DFT-r2SCAN predicts that Sr2AuZn3Ge4 (space group P-4m2) has a convex hull distance ΔE_hull of 33 meV atom⁻¹, an atomisation energy per atom of 3.12 eV per atom, a total DOS at the Fermi energy of 0.29 per eV per atom, an unrenormalised electronic heat capacity coefficient of 6.9 mJ/(mol K²), a mass per unit volume of 6.96 g/cc and an energy of formation including the spin-orbit interaction of -0.433 eV per atom. DFT-r2SCAN predicts that ScTi2In (space group Ama2, no. 40) has a convex hull distance ΔE_hull of 33 meV atom⁻¹, an atomisation energy per atom of 4.19 eV per atom, a total DOS at the Fermi energy of 0.44 per eV per atom, an unrenormalised electronic heat capacity coefficient of 4.12 mJ/(mol K²) and a mass per unit volume of 5.27 g/cc. DFT-r2SCAN gives Y2TiRh5B2 (space group P4/mbm, no. 127) a convex hull distance ΔE_hull of 30 meV atom⁻¹, an atomisation energy per atom of 6.10 eV per atom, a total DOS at the Fermi energy of 0.26 per eV per atom, an unrenormalised electronic heat capacity coefficient of 6.2 mJ/(mol K²) and a mass per unit volume of 8.78 g/cc. DFT-r2SCAN predicts that Sr6NiZn (space group Amm2, no. 38) has a convex hull distance ΔE_hull of 68 meV atom⁻¹, an atomisation energy per atom of 2.12 eV per atom, a total DOS at the Fermi energy of 0.82 per eV per atom, an unrenormalised electronic heat capacity coefficient of 15.44 mJ/(mol K²) and a mass per unit volume of 3.00 g/cc.